Calculated properties

Al11PdY (C2/m, #12) / r²SCAN / ε_1 at 633 nm: -27 / optical dielectric constant (imaginary part, 633 nm): 29
BaRb2SnTe4 (P21/c, #14) / r²SCAN+rVV10 / shear modulus: 7 GPa / elastic modulus (E): 19 GPa
Cs3KMn2Br9 (P-3m1) / r²SCAN+U+rVV10 / size of the Mn NMR quadrupolar coupling C_Q: 5.41 MHz / highest Mn NQR frequency: 1.62 MHz
Cr5Rh6Ru (Immm, #71) / r²SCAN / plasma energy ħω_p: 3.94 eV / square root of the mean-square Fermi velocity: 2.92 ×10⁵ m/s / product of electrical resistivity ρ and carrier mean free path λ: 10.9 ×10⁻¹⁶ Ω m² / min. plasma freq.: 3.75 eV / largest principal plasma frequency: 4.21 eV / best-axis ρλ: 9.28 ×10⁻¹⁶ Ω m²
In2PdRh (P4/mmm, #123) / r²SCAN / In-site V_zz: -1.60 ×10²¹ V/m² / EFG asymmetry parameter η at the In site: 0.00 / size of the In NMR quadrupolar coupling C_Q: 29.9 MHz / highest In NQR frequency: 4.98 MHz
HfNa2O7Si2 (P-1, #2) / r²SCAN+SOC / hole-band spin splitting: 0.00 meV / linear-in-k valence-band spin-splitting parameter: 0.00 eV Å / conduction band spin-splitting energy: 0.00 meV / conduction-band spin-splitting coefficient α: 0.00 eV Å
LaMgAl11O19 (P63mc) / r²SCAN / position of the strongest infrared absorption band: 431 cm⁻¹ / intensity of the strongest IR band: 3358 km/mol / IR intensity summed over all modes: 25059 km/mol / maximum polar LO phonon wavenumber: 887 cm⁻¹
CsF7Pb2 (Cmmm, #65) / HSE06 / theoretical SOC-corrected band gap: 0.00 eV
half-Heusler PdSbSc, electron carriers / r²SCAN+SOC (remark: The undoped crystal's own electrons and holes change the coefficient by 10 μV/K or more up to 10¹⁸ per cm³ at 300 K, up to 10¹⁹ at 600 K and up to 10²⁰ at 900 K, and the second set's often at heavier doping and lower temperature too. Those values, of which some even have their sign reversed, hang on the gap, and on giving electrons and holes the same relaxation time. HSE06 gives these bands a gap of 0.40 eV) / max. power factor/τ (T = 300 K): 21 ×10¹⁰ W/(m K² s) / max. power factor/τ (T = 600 K): 52 ×10¹⁰ W/(m K² s) / max. power factor/τ (T = 900 K): 87 ×10¹⁰ W/(m K² s)
Zn3Ta2O8 (C2/c), Au substituting for Zn (site 2 of 2), 1 in 6 / r²SCAN / M_tot per cell: 1 μB / largest single-site spin moment (m_max): 0.446 μB
NiB(110) deposited on SrTiN2(001) / r²SCAN+rVV10 / minimum interfacial distance: 1.93 Å
AuPtScZn (F-43m, #216) / PET-OMat-S (machine-learned potential) / bulk elastic modulus: 126 GPa